DFT results

Q: What does r²SCAN+rVV10 give for BaICl (barium chloride iodide) [Pnma]?
A: The E(VB) − E(VB−1) is 0.10 eV.

Task: estimate the r²SCAN+rVV10 result for a Pt(111) contact to 1L BiOBr.
Answer: unrelaxed work of separation W_sep 0.490 J/m², interface distance d 2.94 Å, work function Φ of the contact 5.827 eV and E_vac(with sheet) − E_vac(without sheet) -0.850 eV

Q: What does PET-OMat-S (machine-learned potential) give for HfPdCuSi2 [I-4m2]?
A: The minimum optical phonon frequency ω_min at the Γ point (imaginary modes negative) is 104.6 cm-1.

Task: estimate the DFT-HSE06 result for GaInSeS [P3m1].
Answer: calculated electronic band gap 1.4 eV

Task: estimate the DFT-r2SCAN result for Nd2CaB15H2 [I4/mmm].
Answer: smallest principal value of ħω_p 0.55 eV, intermediate-to-maximum principal plasma frequency ratio 1, solar absorptance α_s (flat surface) 49 %, luminous transmittance in daylight (10 nm film) 85 %, localized surface plasmon resonance quality factor −ε_1/ε_2 at 633 nm 0.00 and R(633 nm) 6 %

Q: What does DFT-r2SCAN give for BiSrBa3O6 [R-3]?
A: The frequency of the strongest IR mode is 280 cm-1, the intensity of the strongest IR band is 1403 km/mol, the sum of IR intensities is 8244 km/mol and the largest ω_LO among the polar modes is 497 cm-1.

Q: What does DFT-PBEsol give for Ba2CPNI2 [Cm]?
A: The strong-absorption onset (α = 10 μm⁻¹) is 2.755 eV, the R(589 nm) is 18.32 %, the index of refraction at 589 nm is 2.496, the optical extinction coefficient at a wavelength of 589 nm is 0.000, the index of refraction at 193 nm is 1.882 and the optical extinction coefficient at a wavelength of 193 nm is 1.434.

Task: estimate the r²SCAN+U shifted to the HSE06 gap result for CoNaHP2O7 [P1].
Answer: lowest photon energy with direct absorption coefficient α_dir ≥ 1 μm⁻¹ 5.51 eV, calculated absorption onset relative to the band gap 0.48 eV, lowest photon energy with direct absorption coefficient α_dir ≥ 10 μm⁻¹ 7.42 eV, coefficient of direct absorption for 589 nm light 0.00 per μm and photovoltaic efficiency limit of a 0.5 μm film from direct optical transitions 0.0 %

Q: What does r²SCAN+rVV10 with HSE06 band edges give for Nb replacing Sn in SnCdSbP [Cc] (under the most favorable growth conditions for the defect)?
A: The formation energy at the VBM for charge state +1 is 2.52 eV, the formation energy at the VBM for charge state 0 is 2.64 eV, the formation energy at the VBM for charge state -1 is 3.28 eV and the formation energy at the VBM for charge state -2 is 4.71 eV.

Q: What does DFT-r2SCAN give for Zr2WAl [P4/mmm] (on the lattice of Ti2WAl)?
A: The average nearest-neighbor distance ⟨d_NN⟩ is 2.754 Å and the mean distance between the zirconium site and the 14 closest atoms is 2.942 Å.

Task: estimate the DFT-r2SCAN result for Ba4LuRe2O12 [R-3m].
Answer: average spin moment per Re atom including induced moments 0.49 Bohr magnetons

Task: estimate the r²SCAN+rVV10 result for I41/amd Mo2N(001) on P63mc AlN(10-10).
Answer: shortest nearest-neighbor distance across the interface 2.13 Å and interface dipole -0.330 eV